Calculated properties

Crystal; Symmetry; Case; Theory; Density of states within about 0.4 eV of the Fermi level [states/eV per atom]
W3Mo3RhPt; P-4m2; neutral Rh-on-Pt antisite, 32-atom cell; r²SCAN; 0.906